Simulation summary

According to DFT-r2SCAN, Hf4VRu5 (P4/mmm, #123) has a states at the Fermi level per eV per atom of its element (Hf 5d) of 0.16, a states at the Fermi level per eV per atom of its element (V 3d) of 0.71 and a states at the Fermi level per eV per atom of its element (Ru 4d) of 0.21. At the DFT-r2SCAN level, La3Hf2N6 (I4/mmm, #139) shows a states at the Fermi level per eV per atom of its element (La 5d) of 0.063, a states at the Fermi level per eV per atom of its element (La 4f) of 0.034, a states at the Fermi level per eV per atom of its element (Hf 5d) of 0.054 and a states at the Fermi level per eV per atom of its element (N 2p) of 0.36. According to DFT-r2SCAN, V2RhPd2 (I4/mmm, #139) has a states at the Fermi level per eV per atom of its element (V 3d) of 0.85, a states at the Fermi level per eV per atom of its element (Rh 4d) of 0.19 and a states at the Fermi level per eV per atom of its element (Pd 4d) of 0.24. At the DFT-r2SCAN level, TiMn2 (P63/mmc, #194) shows a states at the Fermi level per eV per atom of its element (Ti 3d) of 0.61 and a states at the Fermi level per eV per atom of its element (Mn 3d) of 0.37. At the DFT-r2SCAN level, Nb2Ni3Zn (Fmmm, #69) shows a states at the Fermi level per eV per atom of its element (Nb 4d) of 0.84, a states at the Fermi level per eV per atom of its element (Ni 3d) of 0.56 and a states at the Fermi level per eV per atom of its element (Zn 3d) of 0.011. At the DFT-r2SCAN level, Ga3Al2 (Fdd2, #43) shows a states at the Fermi level per eV per atom of its element (Ga 4s) of 0.092, a states at the Fermi level per eV per atom of its element (Ga 4p) of 0.28 and a states at the Fermi level per eV per atom of its element (Al 3p) of 0.23. At the DFT-r2SCAN level, GdPd2Ga (Pnma, #62) shows a states at the Fermi level per eV per atom of its element (Gd 5d) of 0.66, a states at the Fermi level per eV per atom of its element (Gd 4f) of 0.042, a states at the Fermi level per eV per atom of its element (Pd 4d) of 0.20, a states at the Fermi level per eV per atom of its element (Ga 4s) of 0.062 and a states at the Fermi level per eV per atom of its element (Ga 4p) of 0.60. According to DFT-r2SCAN, La2CrN3 (C2/c) has a states at the Fermi level per eV per atom of its element (La 5d) of 0.20, a states at the Fermi level per eV per atom of its element (La 4f) of 0.059, a states at the Fermi level per eV per atom of its element (Cr 3d) of 0.65 and a states at the Fermi level per eV per atom of its element (N 2p) of 0.13. According to DFT-r2SCAN, La3Pd2Zn2Ge4 (Immm) has a states at the Fermi level per eV per atom of its element (La 5d) of 0.71, a states at the Fermi level per eV per atom of its element (La 4f) of 0.074, a states at the Fermi level per eV per atom of its element (Pd 4d) of 0.19, a states at the Fermi level per eV per atom of its element (Zn 3d) of 0.007, a states at the Fermi level per eV per atom of its element (Ge 4s) of 0.010 and a states at the Fermi level per eV per atom of its element (Ge 4p) of 0.36. At the DFT-r2SCAN level, Y3Pt7Ag2 (R-3m, #166) shows a states at the Fermi level per eV per atom of its element (Y 4d) of 0.54, a states at the Fermi level per eV per atom of its element (Pt 5d) of 0.48 and a states at the Fermi level per eV per atom of its element (Ag 4d) of 0.071. At the r2SCAN+rVV10 level, Ba2La4Sb3N2 (I4/mmm) shows a states at the Fermi level per eV per atom of its element (Ba 5d) of 0.087, a states at the Fermi level per eV per atom of its element (La 5d) of 0.57, a states at the Fermi level per eV per atom of its element (La 4f) of 0.044, a states at the Fermi level per eV per atom of its element (Sb 5s) of 0.002, a states at the Fermi level per eV per atom of its element (Sb 5p) of 0.075 and a states at the Fermi level per eV per atom of its element (N 2p) of 0.031. According to DFT-r2SCAN, Ni6S5 (Cmc21, #36) has a states at the Fermi level per eV per atom of its element (Ni 3d) of 0.54 and a states at the Fermi level per eV per atom of its element (S 3p) of 0.34.